Simulation summary

[DFT (r2SCAN)] orthorhombic SrMg₅Zn₂ in Immm, no. 71 (remark: metallic, and in good metals electrons carry most of the heat): bulk/shear modulus ratio = 1.76, speed of sound (longitudinal) = 4.76 km s⁻¹, S-wave velocity VS = 2.71 km s⁻¹, Debye velocity = 3.01 km s⁻¹, Debye temperature TD = 312 K, κL,min = 0.68 W m⁻¹ K⁻¹
[DFT (r2SCAN)] orthorhombic CaIrSb in Pnma, no. 62 (remark: metallic, and in good metals electrons carry most of the heat): bulk/shear modulus ratio = 2.74, speed of sound (longitudinal) = 4.16 km s⁻¹, S-wave velocity VS = 2.06 km s⁻¹, Debye velocity = 2.32 km s⁻¹, Debye temperature TD = 248 K, κL,min = 0.59 W m⁻¹ K⁻¹
[DFT (r2SCAN)] fluorite-type holmium dihydride (remark: metallic, and in good metals electrons carry most of the heat): bulk/shear modulus ratio = 1.49, speed of sound (longitudinal) = 4.60 km s⁻¹, S-wave velocity VS = 2.73 km s⁻¹, Debye velocity = 3.03 km s⁻¹, Debye temperature TD = 402 K, κL,min = 1.1 W m⁻¹ K⁻¹
[DFT (r2SCAN)] monoclinic ordered Hf₀.₅Zr₀.₅RhBi in Pm, no. 6: bulk/shear modulus ratio = 2.39, speed of sound (longitudinal) = 4.32 km s⁻¹, S-wave velocity VS = 2.24 km s⁻¹, Debye velocity = 2.51 km s⁻¹, Debye temperature TD = 267 K, κL,min = 0.63 W m⁻¹ K⁻¹
[DFT (r2SCAN)] Cu2RhSn in P4/mmm (remark: metallic, and in good metals electrons carry most of the heat): bulk/shear modulus ratio = 2.82, speed of sound (longitudinal) = 4.88 km s⁻¹, S-wave velocity VS = 2.39 km s⁻¹, Debye velocity = 2.69 km s⁻¹, Debye temperature TD = 330 K, κL,min = 0.91 W m⁻¹ K⁻¹
[DFT (r2SCAN)] tetragonal Eu₅Si₃H in I422, no. 97 (remark: metallic, and in good metals electrons carry most of the heat): bulk/shear modulus ratio = 1.46, speed of sound (longitudinal) = 3.66 km s⁻¹, S-wave velocity VS = 2.19 km s⁻¹, Debye velocity = 2.42 km s⁻¹, Debye temperature TD = 246 K, κL,min = 0.52 W m⁻¹ K⁻¹
[r2SCAN+rVV10] cubic Ba₃SiO in Pm3̄m, no. 221: bulk/shear modulus ratio = 1.54, speed of sound (longitudinal) = 4.11 km s⁻¹, S-wave velocity VS = 2.42 km s⁻¹, Debye velocity = 2.68 km s⁻¹, Debye temperature TD = 256 K, κL,min = 0.51 W m⁻¹ K⁻¹
[DFT (r2SCAN)] tetragonal ordered BaPt₂In₀.₅Ga₁.₅ in P4̄m2, no. 115 (remark: metallic, and in good metals electrons carry most of the heat): bulk/shear modulus ratio = 5.48, speed of sound (longitudinal) = 3.28 km s⁻¹, S-wave velocity VS = 1.26 km s⁻¹, Debye velocity = 1.42 km s⁻¹, Debye temperature TD = 152 K, κL,min = 0.41 W m⁻¹ K⁻¹
[DFT (r2SCAN)] Ba3Pt2Au4 in C2/m (remark: metallic, and in good metals electrons carry most of the heat): bulk/shear modulus ratio = 3.16, speed of sound (longitudinal) = 2.83 km s⁻¹, S-wave velocity VS = 1.33 km s⁻¹, Debye velocity = 1.50 km s⁻¹, Debye temperature TD = 148 K, κL,min = 0.34 W m⁻¹ K⁻¹
[DFT (r2SCAN)] tetragonal Ca₆MgIn in I4/mmm, no. 139 (remark: metallic, and in good metals electrons carry most of the heat): bulk/shear modulus ratio = 1.63, speed of sound (longitudinal) = 4.37 km s⁻¹, S-wave velocity VS = 2.54 km s⁻¹, Debye velocity = 2.82 km s⁻¹, Debye temperature TD = 254 K, κL,min = 0.48 W m⁻¹ K⁻¹
[DFT (r2SCAN)] triclinic CsC₄O₃N₂H₄I in P1̄, no. 2: bulk/shear modulus ratio = 2.06, speed of sound (longitudinal) = 2.70 km s⁻¹, S-wave velocity VS = 1.47 km s⁻¹, Debye velocity = 1.64 km s⁻¹, Debye temperature TD = 194 K, κL,min = 0.50 W m⁻¹ K⁻¹
[DFT (r2SCAN)] tetragonal Cu₈P in I4/mmm, no. 139 (remark: metallic, and in good metals electrons carry most of the heat): bulk/shear modulus ratio = 3.25, speed of sound (longitudinal) = 5.09 km s⁻¹, S-wave velocity VS = 2.38 km s⁻¹, Debye velocity = 2.68 km s⁻¹, Debye temperature TD = 353 K, κL,min = 1.1 W m⁻¹ K⁻¹
[DFT (r2SCAN)] cubic Au₄Sn₃ in I4̄3d, no. 220 (remark: metallic, and in good metals electrons carry most of the heat): bulk/shear modulus ratio = 14.0, speed of sound (longitudinal) = 2.75 km s⁻¹, S-wave velocity VS = 0.70 km s⁻¹, Debye velocity = 0.80 km s⁻¹, Debye temperature TD = 86 K, κL,min = 0.30 W m⁻¹ K⁻¹
[DFT (r2SCAN)] trigonal ordered Hf₀.₅Zr₁.₅SnC in P3m1, no. 156 (remark: metallic, and in good metals electrons carry most of the heat): bulk/shear modulus ratio = 1.58, speed of sound (longitudinal) = 5.57 km s⁻¹, S-wave velocity VS = 3.27 km s⁻¹, Debye velocity = 3.62 km s⁻¹, Debye temperature TD = 412 K, κL,min = 0.98 W m⁻¹ K⁻¹
[DFT (r2SCAN)] tetragonal Hf₂PdH₂ in I4/mmm, no. 139 (remark: metallic, and in good metals electrons carry most of the heat): bulk/shear modulus ratio = 4.62, speed of sound (longitudinal) = 4.00 km s⁻¹, S-wave velocity VS = 1.64 km s⁻¹, Debye velocity = 1.85 km s⁻¹, Debye temperature TD = 238 K, κL,min = 0.75 W m⁻¹ K⁻¹
[r2SCAN+rVV10] monoclinic CsCu₂IBrCl in P2₁/m, no. 11: bulk/shear modulus ratio = 2.20, speed of sound (longitudinal) = 2.49 km s⁻¹, S-wave velocity VS = 1.32 km s⁻¹, Debye velocity = 1.48 km s⁻¹, Debye temperature TD = 144 K, κL,min = 0.31 W m⁻¹ K⁻¹
[DFT (r2SCAN)] rhombohedral Li₄Pt₃Si in R32, no. 155 (remark: metallic, and in good metals electrons carry most of the heat): bulk/shear modulus ratio = 2.43, speed of sound (longitudinal) = 3.97 km s⁻¹, S-wave velocity VS = 2.05 km s⁻¹, Debye velocity = 2.29 km s⁻¹, Debye temperature TD = 282 K, κL,min = 0.77 W m⁻¹ K⁻¹
[DFT (r2SCAN)] hexagonal Hf₃Se₄ in P6₃/m, no. 176 (remark: metallic, and in good metals electrons carry most of the heat): bulk/shear modulus ratio = 1.74, speed of sound (longitudinal) = 3.81 km s⁻¹, S-wave velocity VS = 2.18 km s⁻¹, Debye velocity = 2.42 km s⁻¹, Debye temperature TD = 249 K, κL,min = 0.54 W m⁻¹ K⁻¹
[DFT (r2SCAN)] trigonal HfZrS in P3m1, no. 156 (remark: metallic, and in good metals electrons carry most of the heat): bulk/shear modulus ratio = 2.20, speed of sound (longitudinal) = 5.04 km s⁻¹, S-wave velocity VS = 2.68 km s⁻¹, Debye velocity = 2.99 km s⁻¹, Debye temperature TD = 329 K, κL,min = 0.79 W m⁻¹ K⁻¹
[DFT (r2SCAN)] hexagonal Y₃IrAl₃Si₂ in P6̄2m, no. 189 (remark: metallic, and in good metals electrons carry most of the heat): bulk/shear modulus ratio = 1.35, speed of sound (longitudinal) = 6.09 km s⁻¹, S-wave velocity VS = 3.72 km s⁻¹, Debye velocity = 4.11 km s⁻¹, Debye temperature TD = 456 K, κL,min = 1.0 W m⁻¹ K⁻¹
[r2SCAN+rVV10] trigonal ordered YInSe₀.₅S₁.₅ in P3m1, no. 156: bulk/shear modulus ratio = 1.81, speed of sound (longitudinal) = 4.12 km s⁻¹, S-wave velocity VS = 2.32 km s⁻¹, Debye velocity = 2.59 km s⁻¹, Debye temperature TD = 260 K, κL,min = 0.56 W m⁻¹ K⁻¹
[r2SCAN+U] CrNb3(PO4)6 in R3: bulk/shear modulus ratio = 1.53, speed of sound (longitudinal) = 6.32 km s⁻¹, S-wave velocity VS = 3.73 km s⁻¹, Debye velocity = 4.14 km s⁻¹, Debye temperature TD = 511 K, κL,min = 1.3 W m⁻¹ K⁻¹
[DFT (r2SCAN)] tetragonal SrCa₂Zn in P4mm, no. 99 (remark: metallic, and in good metals electrons carry most of the heat): bulk/shear modulus ratio = 1.53, speed of sound (longitudinal) = 3.84 km s⁻¹, S-wave velocity VS = 2.27 km s⁻¹, Debye velocity = 2.51 km s⁻¹, Debye temperature TD = 226 K, κL,min = 0.43 W m⁻¹ K⁻¹
[r2SCAN+rVV10] TlCu(CO3)(OH) in P63/m: bulk/shear modulus ratio = 1.82, speed of sound (longitudinal) = 3.20 km s⁻¹, S-wave velocity VS = 1.80 km s⁻¹, Debye velocity = 2.01 km s⁻¹, Debye temperature TD = 256 K, κL,min = 0.70 W m⁻¹ K⁻¹
[DFT (r2SCAN)] tetragonal ErCu₂Si₂ in I4/mmm, no. 139 (remark: metallic, and in good metals electrons carry most of the heat): bulk/shear modulus ratio = 1.60, speed of sound (longitudinal) = 5.56 km s⁻¹, S-wave velocity VS = 3.25 km s⁻¹, Debye velocity = 3.60 km s⁻¹, Debye temperature TD = 432 K, κL,min = 1.1 W m⁻¹ K⁻¹
[r2SCAN+rVV10] monoclinic C₄H₁₄N₂O₆P₂Zn₂ in P2₁/c, no. 14: bulk/shear modulus ratio = 2.29, speed of sound (longitudinal) = 3.95 km s⁻¹, S-wave velocity VS = 2.08 km s⁻¹, Debye velocity = 2.32 km s⁻¹, Debye temperature TD = 335 K, κL,min = 1.1 W m⁻¹ K⁻¹
[DFT (r2SCAN)] TiV6W in Amm2 (remark: metallic, and in good metals electrons carry most of the heat): bulk/shear modulus ratio = 2.84, speed of sound (longitudinal) = 5.44 km s⁻¹, S-wave velocity VS = 2.66 km s⁻¹, Debye velocity = 2.99 km s⁻¹, Debye temperature TD = 367 K, κL,min = 1.0 W m⁻¹ K⁻¹
[DFT (r2SCAN)] monoclinic Ni₂Pt₆Ga in C2/m, no. 12 (remark: metallic, and in good metals electrons carry most of the heat): bulk/shear modulus ratio = 2.88, speed of sound (longitudinal) = 4.34 km s⁻¹, S-wave velocity VS = 2.11 km s⁻¹, Debye velocity = 2.37 km s⁻¹, Debye temperature TD = 291 K, κL,min = 0.81 W m⁻¹ K⁻¹
[DFT (r2SCAN)] orthorhombic MgNi₂P in Pnma, no. 62 (remark: metallic, and in good metals electrons carry most of the heat): bulk/shear modulus ratio = 2.18, speed of sound (longitudinal) = 6.48 km s⁻¹, S-wave velocity VS = 3.46 km s⁻¹, Debye velocity = 3.86 km s⁻¹, Debye temperature TD = 495 K, κL,min = 1.4 W m⁻¹ K⁻¹
[r2SCAN+rVV10] monoclinic BaV₂F₁₂ in C2, no. 5: bulk/shear modulus ratio = 3.60, speed of sound (longitudinal) = 2.86 km s⁻¹, S-wave velocity VS = 1.29 km s⁻¹, Debye velocity = 1.45 km s⁻¹, Debye temperature TD = 180 K, κL,min = 0.52 W m⁻¹ K⁻¹
[DFT (r2SCAN)] La3AsO3 in R-3: bulk/shear modulus ratio = 2.11, speed of sound (longitudinal) = 4.85 km s⁻¹, S-wave velocity VS = 2.61 km s⁻¹, Debye velocity = 2.92 km s⁻¹, Debye temperature TD = 308 K, κL,min = 0.71 W m⁻¹ K⁻¹
[DFT (r2SCAN)] rhombohedral SrRu₂O₈ in R3̄, no. 148: bulk/shear modulus ratio = 1.78, speed of sound (longitudinal) = 3.27 km s⁻¹, S-wave velocity VS = 1.85 km s⁻¹, Debye velocity = 2.06 km s⁻¹, Debye temperature TD = 244 K, κL,min = 0.61 W m⁻¹ K⁻¹